DFT results

* CaRhCu (space group Imma, #74): DFT (r2SCAN) cell volume 203.4 Å³, number of atoms in the cell 12
* Na2SrO2 (space group P-3m1, #164): r²SCAN+rVV10 volume of the conventional unit cell 74.35 Å³, number of formula units Z 1